Simulation summary

Compound & Space group & Case & Theory & Frequency below which heat is carried (50%) [cm-1] & Frequency below which heat is carried (90%) [cm-1] \\
\hline
Ni2MnSnO6 & R3 & at 600 K & r²SCAN+U & 76 & 173 \\
manganous phosphate (Mn$_3$(PO$_4$)$_2$) & P2$_1$/c, #14 & temperature: 300 K & r²SCAN+U & 64 & 238 \\
wollastonite-2M (calcium metasilicate) & - & temperature: 300 K & r2SCAN & 66 & 191 \\
Sc3AsTe3 & P63/m & at 300 K & r²SCAN+rVV10 & 36 & 101 \\
V$_3$Se$_4$ & C2/m, #12 & temperature: 300 K & r2SCAN & 67 & 148 \\
CaCrF$_4$ & I4/mcm, #140 & temperature: 300 K & r²SCAN+U & 67 & 232 \\
pentalithium gallate (Li$_5$GaO$_4$) & Pbca, #61 & temperature: 300 K & r2SCAN & 73 & 124 \\
La$_2$GaN$_3$ & C2/c, #15 & temperature: 600 K & r2SCAN & 49 & 259 \\
VSF3 & P21/c & at 300 K & r²SCAN+U & 46 & 172 \\
strontium orthogermanate (Sr$_2$GeO$_4$) & Fddd, #70 & temperature: 300 K & r2SCAN & 57 & 128 \\
NiPtO4 & Cmmm & at 300 K & r²SCAN+U & 105 & 206 \\
La$_2$Hf$_2$O$_5$Se$_2$ & I4/mmm, #139 & temperature: 300 K & r2SCAN & 59 & 197 \\